Simulation summary

Cu$_{2}$(SO$_{4}$)$_{3}$ (R$\bar{3}$)
functional: r²SCAN
volume of the conventional unit cell (hexagonal axes, 102 atoms): 1238 Å³

Hf$_{2}$CSb (P6$_{3}$/mmc)
functional: r²SCAN
volume of the conventional unit cell: 138.6 Å³
number of formula units Z: 2

manganese bromide (R$\bar{3}$)
functional: r2SCAN+U+rVV10
volume of the conventional unit cell (hexagonal axes, Z = 36): 2952 Å³

C$_{8}$H$_{23}$Cl$_{2}$N$_{3}$V (Cc)
functional: r2SCAN+rVV10
volume of the conventional unit cell (Z = 4): 1415 Å³
volume per atom: 9.560 Å³

Cu$_{6}$Zn (C2/m)
functional: PBEsol
volume of the conventional unit cell (14 atoms): 163.9 Å³

Y$_{2}$SbTe$_{5}$ (Amm2)
functional: PBEsol
volume of the conventional unit cell (16 atoms): 462.7 Å³
volume per atom: 28.92 Å³

L10 VRh
functional: r²SCAN
volume of the conventional unit cell (Z = 1): 26.79 Å³

MoReS4 (Cm)
functional: optB88-vdW
volume of the conventional unit cell: 219.4 Å³
number of atoms in the cell: 12

CuHgO$_{2}$ (Imma)
functional: r2SCAN+rVV10
volume of the conventional unit cell: 227.8 Å³
number of atoms in the cell: 16
volume per atom: 14.24 Å³

CaPd3Al2 (P6/mmm)
functional: PBEsol
volume of the conventional unit cell (6 atoms): 104.6 Å³
volume per atom: 17.44 Å³

NaMgPb (P$\bar{6}$2m)
functional: PBE
volume of the conventional unit cell (9 atoms): 242.3 Å³

Ge$_{2}$HS$_{4}$Br (P1)
functional: r2SCAN+D4
volume of the conventional unit cell (8 atoms): 190.3 Å³

Ga$_{3}$PAs$_{2}$ (Cm)
functional: PBEsol
volume of the conventional unit cell: 522.4 Å³
number of atoms in the cell: 24

YbCmSe$_{3}$ (Cmcm)
functional: r2SCAN+rVV10
volume of the conventional unit cell (20 atoms): 513.0 Å³
volume per atom: 25.65 Å³

PbSnS$_{2}$ (P4/mmm)
functional: PBEsol
volume of the conventional unit cell (Z = 1): 98.95 Å³

ScPd7As2 (I4/mmm)
functional: r²SCAN
volume of the conventional unit cell (Z = 2): 326.2 Å³